DFT results

When La4Cu3O4S4 in I-42m is calculated with r2SCAN meta-GGA, the average QTAIM atomic volume of La is 19.1 Å³, the average QTAIM atomic volume of Cu is 12.7 Å³, the average QTAIM atomic volume of O is 12.9 Å³ and the average QTAIM atomic volume of S is 25.1 Å³.
When NaPbYF6 in P42nm, no. 102 is calculated with r2SCAN meta-GGA, the average QTAIM atomic volume of Na is 8.7 Å³, the average QTAIM atomic volume of Pb is 22.7 Å³, the average QTAIM atomic volume of Y is 12.6 Å³ and the average QTAIM atomic volume of F is 18.4 Å³.
We ran r2SCAN meta-GGA on Sc8RhAu2 in C2/m and found that its average QTAIM atomic volume of Sc is 13.9 Å³, its average QTAIM atomic volume of Rh is 42.2 Å³ and its average QTAIM atomic volume of Au is 39.8 Å³.
When FePd in P4/nmm, no. 129 is calculated with r2SCAN meta-GGA, the average QTAIM atomic volume of Fe is 11.3 Å³ and the average QTAIM atomic volume of Pd is 16.1 Å³.
When SrIrAl11 in C2/m is calculated with r2SCAN meta-GGA, the average QTAIM atomic volume of Sr is 17.9 Å³, the average QTAIM atomic volume of Ir is 38.4 Å³ and the average QTAIM atomic volume of Al is 15.3 Å³.
When Ga2S3 in P21/c, no. 14 is calculated with r2SCAN meta-GGA, the average QTAIM atomic volume of Ga is 12.9 Å³ and the average QTAIM atomic volume of S is 30.4 Å³.
When ScHfGa4 in Immm, no. 71 is calculated with r2SCAN meta-GGA, the average QTAIM atomic volume of Sc is 11.6 Å³, the average QTAIM atomic volume of Hf is 16.1 Å³ and the average QTAIM atomic volume of Ga is 18.8 Å³.
We ran r2SCAN meta-GGA on Sr3Ag2O5 in Immm, no. 71 and found that its average QTAIM atomic volume of Ag is 16.8 Å³, its average QTAIM atomic volume of Sr is 16.4 Å³ and its average QTAIM atomic volume of O is 14.1 Å³.
We ran r2SCAN meta-GGA on Fe5CoPt4 in Pmmm, no. 47 and found that its average QTAIM atomic volume of Fe is 10.3 Å³, its average QTAIM atomic volume of Co is 12.0 Å³ and its average QTAIM atomic volume of Pt is 17.9 Å³.
When Ba2YAlTe5 in Cmc21, no. 36 is calculated with r2SCAN+rVV10, the average QTAIM atomic volume of Ba is 28.4 Å³, the average QTAIM atomic volume of Y is 16.6 Å³, the average QTAIM atomic volume of Al is 8.9 Å³ and the average QTAIM atomic volume of Te is 47.4 Å³.
When C12H12BIN8Pb in P-1, no. 2 is calculated with r2SCAN+rVV10, the average QTAIM atomic volume of Pb is 26.5 Å³, the average QTAIM atomic volume of B is 1.4 Å³, the average QTAIM atomic volume of C is 10.2 Å³, the average QTAIM atomic volume of N is 13.2 Å³, the average QTAIM atomic volume of H is 6.3 Å³ and the average QTAIM atomic volume of I is 59.3 Å³.
We ran r2SCAN meta-GGA on Zr2NiAu3Al2 in P3m1, no. 156 and found that its average QTAIM atomic volume of Zr is 14.1 Å³, its average QTAIM atomic volume of Ni is 17.1 Å³, its average QTAIM atomic volume of Au is 25.4 Å³ and its average QTAIM atomic volume of Al is 9.1 Å³.
We ran r2SCAN meta-GGA on Ba2ZrW2N6 in R-3m, no. 166 and found that its average QTAIM atomic volume of Ba is 26.2 Å³, its average QTAIM atomic volume of Zr is 10.7 Å³, its average QTAIM atomic volume of W is 15.1 Å³ and its average QTAIM atomic volume of N is 17.4 Å³.
When MgMn3Te4 in P-4m2, no. 115 is calculated with r2SCAN+rVV10, the average QTAIM atomic volume of Mg is 7.6 Å³, the average QTAIM atomic volume of Mn is 17.2 Å³ and the average QTAIM atomic volume of Te is 48.2 Å³.
When ScAgGaSn in Pmmm, no. 47 is calculated with r2SCAN meta-GGA, the average QTAIM atomic volume of Sc is 11.9 Å³, the average QTAIM atomic volume of Ag is 21.0 Å³, the average QTAIM atomic volume of Ga is 20.1 Å³ and the average QTAIM atomic volume of Sn is 24.8 Å³.
When MgAg6Zn6 in Immm is calculated with r2SCAN meta-GGA, the average QTAIM atomic volume of Mg is 7.3 Å³, the average QTAIM atomic volume of Ag is 19.9 Å³ and the average QTAIM atomic volume of Zn is 13.9 Å³.
We ran r2SCAN+rVV10 on KCdZnCl5 in C2/c, no. 15 and found that its average QTAIM atomic volume of K is 21.5 Å³, its average QTAIM atomic volume of Cd is 16.0 Å³, its average QTAIM atomic volume of Zn is 12.6 Å³ and its average QTAIM atomic volume of Cl is 32.1 Å³.
We ran r2SCAN meta-GGA on Fe5Si in Cmmm, no. 65 and found that its average QTAIM atomic volume of Fe is 11.2 Å³ and its average QTAIM atomic volume of Si is 13.2 Å³.
When Bi2ZnSnO6 in P21/c, no. 14 is calculated with r2SCAN meta-GGA, the average QTAIM atomic volume of Bi is 16.9 Å³, the average QTAIM atomic volume of Zn is 8.9 Å³, the average QTAIM atomic volume of Sn is 9.8 Å³ and the average QTAIM atomic volume of O is 12.7 Å³.
We ran r2SCAN+rVV10 on TaPd2Se3 in P21/m, no. 11 and found that its average QTAIM atomic volume of Pd is 17.9 Å³, its average QTAIM atomic volume of Ta is 13.0 Å³ and its average QTAIM atomic volume of Se is 25.7 Å³.
When C16H6O8Pb2 in C2/m, no. 12 is calculated with r2SCAN+rVV10, the average QTAIM atomic volume of Pb is 25.9 Å³, the average QTAIM atomic volume of H is 6.1 Å³, the average QTAIM atomic volume of C is 8.4 Å³ and the average QTAIM atomic volume of O is 15.3 Å³.
When layered perovskite Na2Eu2Ti3O10 is calculated with r2SCAN meta-GGA, the average QTAIM atomic volume of Na is 9.2 Å³, the average QTAIM atomic volume of Eu is 15.2 Å³, the average QTAIM atomic volume of Ti is 6.7 Å³ and the average QTAIM atomic volume of O is 13.7 Å³.
We ran r2SCAN+rVV10 on CsLi2AcBi2 in P-3m1, no. 164 and found that its average QTAIM atomic volume of Cs is 44.8 Å³, its average QTAIM atomic volume of Li is 4.6 Å³, its average QTAIM atomic volume of Ac is 29.6 Å³ and its average QTAIM atomic volume of Bi is 62.8 Å³.
When AgAuZn2 in P4/mmm, no. 123 is calculated with r2SCAN meta-GGA, the average QTAIM atomic volume of Ag is 17.2 Å³, the average QTAIM atomic volume of Au is 20.6 Å³ and the average QTAIM atomic volume of Zn is 12.2 Å³.